First-principles data

- B2OsSc (Pnma): r2SCAN meta-GGA D_calc 9.47 g/cm^3, atomization energy per atom 6.87 eV/atom, DOS(EF) 0.32 per eV per atom
- GaIO6Pb (P312): r2SCANh volume 13.8 Å3/atom
- HfZr2NbN4 (P-6m2): DFT (PBEsol) volume 11.3 Å3/atom
- Hf2ZrC2N (P-3m1): PET-OMAD-S (machine-learned potential) B0 236 GPa
- vacancy-ordered double perovskite Cs2I6Sn(111) surface, 20.0 Å film: PBE+D3(BJ) calculated direct gap Eg,dir 0.151 eV
- LuNiSi (Pnma): r2SCAN meta-GGA G 76.5 GPa, Young's modulus 192 GPa
- AgCoF5 (C2/c): r2SCAN meta-GGA largest altermagnetic band splitting 0.10 eV, mean altermagnetic band splitting 0.013 eV, altermagnetic (AM) stabilisation energy ΔE = min(E_non-AM) − min(EAM) 8.0 meV per magnetic atom
- Se3Tl5 (R-3m): DFT (PBEsol) formation enthalpy -0.30 eV/atom
- Cd2ZnGe (F-43m): PET-OMat-S (machine-learned potential) lowest zone-center optical phonon frequency (negative if imaginary) 29.07 cm^-1
- Ni4P3S5 (R3): r2SCAN meta-GGA formation enthalpy -0.40 eV/atom
- B2S4Ti3Zr3 (P3m1): r2SCAN meta-GGA volume 15.4 Å3/atom
- LiAu3Te2 (R-3m): HSE06 hybrid DFT calculated bandgap energy 1.87 eV
- rocksalt CdTe: DFT-LDA B0 61 GPa [experiment: bulk modulus = 68.7 GPa (6-coordinate, high-pressure phase)]
- CaGa2 (P63/mmc): DFT (PBEsol) volume 20.7 Å3/atom
- MoTaW (I4mm): SevenNet-0 (machine-learned potential) formation enthalpy -0.22 eV/atom
- RbLiSi2O5 (Pca21): r2SCAN meta-GGA D_calc 3.11 g/cm^3, ΔE vs. competing phases -21 meV per atom, atomization energy per atom 5.68 eV/atom